BaLiBS3 in P21/c, at 300 K; r²SCAN; phonon thermal conductivity: 0.79 W/(m K); lattice thermal conductivity κ_pure of isotopically pure material: 0.80 W/(m K); polycrystalline lattice thermal conductivity (100 nm grain size): 0.67 W/(m K); lattice thermal diffusivity (D_lat): 0.49 mm²/s; constant-volume heat capacity: 1.59 MJ/(m³ K); heat-capacity-weighted anharmonic phonon linewidth as a percentage of frequency: 6.3
a-Ge0.07Sb0.3Se0.56S0.07; r2SCAN+rVV10 (remark: a learned potential made the glass); density: 4.935 g/cm^3; Young's modulus E: 21.145 GPa; average coordination number Z: 2.633; mean bond length: 2.575 angstrom; ΔE_f: -0.193 eV per atom
Ga2InAuSr in Imm2; r²SCAN; interband part of Im ε(ω) at a photon energy of 0.5 eV: 28; interband part of Im ε(ω) at a photon energy of 0.75 eV: 18; interband part of Im ε(ω) at a photon energy of 1 eV: 18; interband part of Im ε(ω) at a photon energy of 1.25 eV: 24; interband part of Im ε(ω) at a photon energy of 1.5 eV: 33; interband part of Im ε(ω) at a photon energy of 2 eV: 18
Zn5SrTe6 in C2/m; r²SCAN; density: 5.948 g/cm^3; mean NN distance: 2.737 angstrom; unit-cell edge length a: 7.321 angstrom; unit cell dimension b: 12.88 angstrom; lattice constant c: 7.325 angstrom; lattice angle β of the conventional cell: 107.4 degrees